Simulation summary

We ran PBEsol with the coupling to phonons, with spin-orbit coupling on InPb in #166 and found that its linear specific heat coefficient including spin-orbit effects is 5.34 mJ/(mol K²).
When RaAgAu in #187 is calculated with PBEsol with the coupling to phonons, with spin-orbit coupling, the linear specific heat coefficient including spin-orbit effects is 2.68 mJ/(mol K²).